Simulation summary

PBE+U run on Eu2BN2I (P21/m) finished: unit cell volume (24 atoms) = 577.7 Å³
HSE run on In2Pd4SnSbBi2 (Cm) finished: unit-cell volume = 450.7 Å³, number of formula units Z = 2
r2SCAN+rVV10 run on BiPoI (P3m1) finished: cell volume V = 117.6 Å³, number of atoms in the cell = 3, volume per atom = 39.21 Å³
r²SCAN run on Ag2RuO4 (Fd-3m) finished: volume of the unit cell (Z = 8) = 778.4 Å³
r²SCAN run on Sr2ScVO6 (Fm-3m) finished: cell volume = 488.8 Å³, number of atoms in the cell = 40, volume per atom = 12.22 Å³
r²SCAN run on Si3B2N6 (R-3c) finished: volume of the unit cell (hexagonal axes, Z = 6) = 617.1 Å³
r²SCAN run on Rh7Al (Fm-3m) finished: volume of the conventional unit cell (Z = 4) = 437.4 Å³
GGA-PBEsol run on B6SbP5 (P31m) finished: unit cell volume (Z = 1) = 149.0 Å³